Computed values

Calculations on NiFe (P-6m2) with DFT-PBE yield a total spin moment per formula unit of 3.16 μB.

With DFT-r2SCAN, we obtain for WCr2PtC (#123) a total magnetic moment per formula unit of 0.00 μB.

Calculations on RuAg6Pd2 (#71) with GAM (remark: doubtful; another spin order may be lower) yield a total spin moment of 2.36 μB/formula unit.

With DFT-PBEsol, we obtain for Zr2SeS2 (#12) a net moment per formula unit of 0.00 μB.

With HSEsol, we obtain for VSe2 (#164) a magnetic moment per formula unit of 0.00 μB.

With r2SCAN+rVV10, we obtain for TlV2O4(IO3)3 (#46) a net magnetic moment of 0.00 μB per formula unit.

With AM05, we obtain for Pt3Ni (P4/mmm) a magnetic moment of 1.47 μB/formula unit.

With r2SCAN+rVV10, we obtain for Zn3Fe2In4Te12 (I-42m) a magnetic moment of 0.00 μB per formula unit.

Calculations on Sr4GeSb4 (#218) with DFT-r2SCAN yield a magnetic moment of 0.00 μB per formula unit.

Calculations on NaPbP (#186) with r2SCAN+rVV10 yield a total magnetic moment per formula unit of 0.00 μB.

Calculations on PtTe (#166) with vdW-DF-cx yield a net moment of 0.00 μB/formula unit.

With DFT-r2SCAN, we obtain for Cr3ReO6F2 (#65) a magnetic moment per formula unit of 0.00 μB.

Calculations on Mo3MnRu2 (#123) with HISS (remark: another spin order may be lower) yield a net moment of 4.14 μB/formula unit.

With BLYP, we obtain for Eu2O2(SO4) (#15) a total spin moment of 12.00 μB/formula unit.

Calculations on ThSe2 (#62) with r2SCAN+rVV10 yield a magnetic moment of 0.00 μB/formula unit.

With DFT-r2SCAN, we obtain for Rb6K3Rh2O9 (P-1) a magnetic moment per formula unit of 0.00 μB.

Calculations on Cs3TaSnAs4 (#12) with DFT-r2SCAN yield a total magnetic moment of 0.00 μB per formula unit.

Calculations on Ta5Ge2Si (#140) with DFT-r2SCAN yield a magnetic moment per formula unit of 0.00 μB.

With DFT-r2SCAN, we obtain for BaNi4Sn12 (Im-3) a total magnetic moment of 0.00 μB/formula unit.

Calculations on CoIr (#156) with DFT-PBEsol (remark: another spin order may be lower) yield a net magnetic moment per f.u. of 1.57 μB.

With DFT-r2SCAN, we obtain for NiB4 (#166) a total magnetic moment per formula unit of 0.00 μB.

Calculations on Sr5C2Te (#187) with DFT-r2SCAN (remark: the magnetic order is undecided) yield a magnetic moment per formula unit of 0.98 μB.

Calculations on WC (R3m) with DFT-r2SCAN yield a magnetic moment of 0.00 μB per formula unit.

With r2SCAN+U, we obtain for LiCuMnCl4 (#74) a net magnetic moment of 0.00 μB per formula unit.